Computed values

According to r2SCAN, PbZr3O8 in #21 has an average bond length from Zr to its 6 closest atoms of 2.105 Å.